Computed values

W-Cu-P glass (15 at.% Cu and 5 at.% P, balance W) was studied in DFT (r2SCAN) (remark: a learned potential made the glass; this method failed its lab check), where its total thermal conductivity κ<sub>tot</sub> at T = 300 K equals 5.49 W/m-K, its electronic thermal conductivity at 300 K equals 4.91 W/m-K and its lattice thermal conductivity at 300 K equals 0.58 W/m-K.

BaVO<sub>3</sub>Cl in #62 was studied in DFT (r2SCAN), where its average volume per atom equals 17.1 A^3/atom.

Ca<sub>5</sub>Pd<sub>6</sub>Sn in #71 was studied in DFT (r2SCAN), where its E<sub>form</sub> equals -0.66 eV atom⁻¹.

The O 1s core level of La2ZnO4 in C2/m (reference: IrO2, in space group 136) was studied in DFT (r2SCAN), where its E<sub>B</sub> measured from E<sub>VBM</sub> equals 527.63 eV, its core-level shift (CLS) equals -2.37 eV, its initial-state contribution to the binding energy shift equals -3.72 eV and its final-state part of the XPS binding energy shift equals 1.35 eV.

Within DFT (r2SCAN), MgCdO<sub>2</sub> in #160 (ε<sub>biax</sub> = +3.6% in the (0001) plane) (remark: without LO-TO splitting) is found to have a highest phonon wavenumber at q = 0 (without LO–TO splitting) of 548 1/cm.

Se-As glass (43 at.% As, balance Se) was studied in r2SCAN with HSE06's shift (remark: a learned potential made the glass), where its n(1550 nm) equals 2.896.

Y<sub>2</sub>AgCuO<sub>4</sub> in #187 was studied in DFT (r2SCAN), where its Ag 4d PDOS per atom integrated over occupied states equals 9.7, its centre of gravity of the occupied Ag 4d states with respect to the top of the valence band equals -3.36 eV, its Y 4d PDOS per atom integrated over occupied states equals 1.2, its centre of gravity of the occupied Y 4d states with respect to the top of the valence band equals -3.76 eV, its Cu 3d PDOS per atom integrated over occupied states equals 9.6 and its centre of gravity of the occupied Cu 3d states with respect to the top of the valence band equals -1.00 eV.

HfNb<sub>5</sub> in #65 was studied in DFT (r2SCAN), where its CIELAB lightness equals 77, its a* (CIELAB colour) equals 4, its b* coordinate in CIELAB colour space equals 0.00 and its C* value in CIELAB color space equals 4.

Within hybrid DFT (HSE06), CsNiI3 in P63/mmc is found to have a max abs(m) in Ni atomic spheres of 1.56 μ_B.

LiAuH<sub>2</sub> in #166 was studied in DFT-PBEsol, where its arithmetic mean of the Voigt and Reuss shear moduli equals 21.86 GPa, its polycrystalline Young's modulus (Hill) equals 56.09 GPa, its elastic constant C<sub>11</sub> equals 65.78 GPa, its elastic constant C<sub>12</sub> equals 31.95 GPa, its elastic constant C<sub>13</sub> equals 22.89 GPa and its elastic constant C<sub>33</sub> equals 105.4 GPa.

CaMg<sub>2</sub>N<sub>2</sub>(10-11) (P-3m1) on top of MgAl<sub>2</sub>C<sub>2</sub>(10-11) (P-3m1), coincidence cell 3 was studied in r2SCAN+rVV10, where its work of separation equals 2.74 J m-2, its minimum interfacial distance equals 1.96 Å and its dipole-induced potential shift at the interface equals -2.26 eV.

Within DFT (r2SCAN), Ti<sub>4</sub>VAl<sub>3</sub> in #51 is found to have a largest magnetic moment from the spin density integrated over an atomic sphere of 2.02 μ_B and an altermagnetic stabilisation energy, min E<sub>other</sub> − min E<sub>AM</sub> of -230 meV per magnetic atom.